DFT results

Formula, Space group, Method, Result
CaCuSnZn2, No. 42, PET-OMAD-S (machine-learned potential), conventional cell volume 386.4 Å³; number of atoms in the cell 20; volume per atom 19.32 Å³
S3SbTl3, No. 160, r²SCAN+rVV10, "unit-cell volume (hexagonal axes, Z = 3) 580.6 Å³"
ordered Nb0.75Ta0.25O2, No. 65, r²SCAN, cell volume V 283.4 Å³; number of atoms in the cell 24
CaGe2Rh, No. 63, r²SCAN, volume of the unit cell 316.3 Å³; number of formula units Z 4